{"compound": "NaYP2O7", "space_group": "P2_1, monoclinic", "system": "at 300 K", "method": "r2SCAN meta-GGA", "κ_L along b in a single 100 nm grain [W/mK]": 1.1}